DFT results

Compound & Symmetry & Case & Functional & Remark & Formation energy [eV/atom] \\
\hline
Ge3S3Se2Te & P3m1 & - & LDA & doubtful: it includes the strain energy of another functional's geometry & -0.19 \\
CuAlSnSe$_{4}$ & No. 82 & - & HSE06 & - & -0.63 \\
V$_{2}$Al$_{3}$ & No. 12 & - & r2SCAN & - & -0.28 \\
Sn2Pb2SSe3 & R3m & - & PBEsol & - & -0.50 \\
cobalt distannide & No. 12 & - & r2SCAN & - & 0.15 \\
Ga$_{3}$SiCN$_{3}$ & No. 31 & - & r2SCAN & - & -0.58 \\
Nb2Co2GaSb & I-42d & - & r2SCAN & - & -0.39 \\
Rb$_{8}$Au$_{3}$OBr$_{3}$ & No. 166 & - & r²SCAN+rVV10 & - & -1.06 \\
InGa$_{3}$As$_{3}$Sb & No. 156 & - & PBEsol & - & -0.19 \\
Na$_{2}$BaFeV$_{2}$O$_{8}$ & No. 164 & - & PBEsol & - & -2.34 \\
LaYRu2Ga2 & P-3m1 & - & r2SCAN & - & -0.49 \\
C$_{2}$H$_{2}$ClN$_{3}$ & No. 29 & - & r²SCAN+rVV10 & - & -0.04 \\
MnPt$_{5}$P & No. 123 & - & r2SCAN & - & -0.54 \\
BeCd$_{2}$Te$_{3}$ & No. 36 & - & PET-OMAD-S+D3(BJ) (machine-learned potential) & - & -0.27 \\
Cd0.75Ag0.25S & P63mc & random alloy & r²SCAN+rVV10 & - & -0.51 \\
Ta$_{4}$ZnSi & No. 97 & - & r2SCAN & - & -0.36 \\